Compound	Symmetry	Method	Mean interband ε2 from 800 to 2500 nm
TaZr3N2	Cmcm, no. 63	r2SCAN meta-GGA	23